ScPbO2Cl (space group I4mm); GGA-PBEsol; unit cell volume (Z = 2) 173.2 Å³